ZnPt(CN)4(102) surface (space group P42/mcm), CN termination above CN and ZnPt / DFT (r2SCAN) / empty surface state depth below EC 0.17 eV / azimuthally averaged tensile surface stress 0.5 N/m
chalcopyrite MgGeP2(110) surface, P termination above MgGe / DFT (r2SCAN) / empty surface state depth below EC 0.55 eV / azimuthally averaged tensile surface stress 0.8 N/m
Co(OH)2 (space group C2/m), (110) surface, ending in OH over Co / r2SCAN+U+rVV10 / empty surface state depth below EC 0.32 eV / azimuthally averaged tensile surface stress 1.2 N/m
Ba3ZnNb2O9(0001) surface (space group P-3m1), half a plane of Zn termination above BaO3 / DFT (r2SCAN) / empty surface state depth below EC 0.15 eV / azimuthally averaged tensile surface stress -1.3 N/m
SbAsS3(102) surface (space group Pnma), half a plane of S termination above Sb / r2SCAN+rVV10 / empty surface state depth below EC 0.35 eV / azimuthally averaged tensile surface stress 0.2 N/m
SrInAsO(10-10) surface (space group P63mc), half a plane of In2O2 termination above SrAs / DFT (r2SCAN) / empty surface state depth below EC 0.18 eV / azimuthally averaged tensile surface stress 0.2 N/m
Ba2Re6S11(10-14) surface (space group R-3c), S termination above S, Re and S / DFT (r2SCAN) / empty surface state depth below EC 0.61 eV / azimuthally averaged tensile surface stress 0.6 N/m
Ba2SrTeO6 (space group R-3), (0001) surface, ending in half a plane of Sr over Ba / DFT (r2SCAN) / empty surface state depth below EC 1.59 eV / azimuthally averaged tensile surface stress 1.4 N/m